DFT results

r²SCAN+rVV10 predicts that BAsTe3 (space group Pc) has a total magnetic moment of 0.00 μB per formula unit.

PBEsol predicts that pyrochlore Lu2V2O7 (space group Fd-3m) has a net moment of 2.00 μB/formula unit.

HSE06 predicts that tetragonal TiNbO₄ (space group I4̄m2, tetragonal) has a net moment per formula unit of 0.94 μB.

rVV10 gives Mn2FeNi9 (space group P-3m1) a net magnetic moment of 14.59 μB per formula unit.

r2SCAN gives rhombohedral La₆OsO₁₂ (space group R3̄, rhombohedral) (remark: the magnetic order is undecided) a net magnetic moment of 2.00 μB per formula unit.

r²SCAN+rVV10 gives Li5Hg3 (space group R-3m) a net moment of 0.00 μB per formula unit.

r2SCAN predicts that monoclinic Nb₄Si₃ (space group C2/c, monoclinic) has a magnetic moment per formula unit of 0.00 μB.

r²SCAN+D3(BJ) predicts that HfTi2VSe8 (space group P2/m) (remark: another spin order may be lower) has a net magnetic moment of 1.30 μB/formula unit.

r²SCAN+rVV10 gives tetragonal Sr₂Ag₂SeSF₂ (space group P4mm, tetragonal) a net moment per formula unit of 0.00 μB.

r2SCAN gives Rh4As3 (space group Pnma) a magnetic moment of 0.00 μB per formula unit.

r²SCAN+rVV10 predicts that LaRhC2 (space group P41) has a magnetic moment of 0.00 μB per formula unit.

r2SCAN predicts that Nb2Mn3Ge (space group R-3m) has a magnetic moment of 0.00 μB/formula unit.

r2SCAN gives trigonal Rb₃NaCu₂F₉ (space group P3̄m1, trigonal) a total magnetic moment of 0.00 μB/formula unit.

HSE06 predicts that AcN (space group P63mc) has a net magnetic moment of 0.00 μB/formula unit.

HSEsol gives orthorhombic MgTe₂O₅ (space group Pbcn, orthorhombic) a net moment of 0.00 μB per formula unit.

AM05 predicts that tetragonal FeRu₄In₅ (space group P4/mmm, tetragonal) (remark: another spin order may be lower) has a total spin moment of 2.31 μB per formula unit.